DFT results

Ag3Hf2F14 in P-1, (110) surface plane, terminated by F over Ag by r²SCAN → depth of empty surface states below the conduction band minimum 0.38 eV, half the trace of the surface stress tensor (tensile positive) 0.2 N/m